HSE06 hybrid DFT gives monoclinic ThClF3 [No. 12] a cell volume V of 404.4 Å³ and a number of formula units Z of 4.
r2SCAN+SOC gives tetragonal AlRuMo [No. 107] a cell volume V of 85.08 Å³ and a number of formula units Z of 2.
r2SCANh gives trigonal Zn14TlLiS16 [No. 156] a cell volume V of 641.3 Å³ and a number of formula units Z of 1.
HSEsol gives rhombohedral In15BeAs15Se [No. 160] a cell volume V (hexagonal axes, 96 atoms) of 2580 Å³.
DFT (PBE) gives FeCuIr4Se8 [F-43m] (remark: not the ground state) a cell volume V of 1142 Å³ and a number of atoms in the cell of 56.
PET-OMAD-S (machine-learned potential) predicts that Li8Ge [I4/mmm] has a cell volume V of 312.6 Å³ and a number of formula units Z of 2.
DFT (PBEsol) predicts that orthorhombic In3NiLa4 [No. 25] has a cell volume V (Z = 1) of 231.3 Å³.
r2SCAN+rVV10 gives monoclinic Ni2FeCa4C5 [No. 12] a cell volume V (Z = 2) of 377.3 Å³.
PBE+D3(BJ) predicts that trigonal Mo3WSe4Te4 [No. 156] has a cell volume V of 261.4 Å³, a number of atoms in the cell of 12 and a volume per atom of 21.78 Å³.
DFT (PBEsol) gives cubic Co4RuW [No. 216] a cell volume V of 274.8 Å³ and a number of atoms in the cell of 24.
PBE+U gives tetragonal RhFeNaF6 [No. 102] a cell volume V (18 atoms) of 236.7 Å³.
DFT (PBEsol) predicts that Nb3W2Al [P4/mmm] has a cell volume V (Z = 1) of 99.04 Å³.
DFT (PBE) predicts that monoclinic Zn6SSe5 [No. 8] has a cell volume V (Z = 2) of 552.3 Å³.
DFT (PBEsol) gives CuInTeS [P1] a cell volume V of 396.9 Å³ and a number of atoms in the cell of 16.
MACE-MPA-0 (machine-learned potential) gives orthorhombic CdMgO2 [No. 59] a cell volume V of 93.54 Å³ and a number of formula units Z of 2.
SCAN+rVV10 gives hexagonal Mo2PtSe4Te2 [No. 187] a cell volume V of 204.0 Å³ and a number of atoms in the cell of 9.